First-principles data

Formula & Symmetry & Theory & Result \\
\hline
La3YO4I4 & #107 & PBE+D3(BJ) & unit cell volume 605.0 Å³; number of atoms in the cell 24 \\
Sc5HfAu4 & #123 & PET-OMat-S (machine-learned potential) & unit cell volume (Z = 1) 203.9 Å³; volume per atom 20.39 Å³ \\
Be2SiC2 & #115 & r2SCAN+rVV10 & unit cell volume 40.45 Å³; number of atoms in the cell 5; volume per atom 8.090 Å³ \\
CsRb2YI6 & #146 & rev-vdW-DF2 & unit cell volume (hexagonal axes, Z = 3) 1565 Å³; volume per atom 52.17 Å³ \\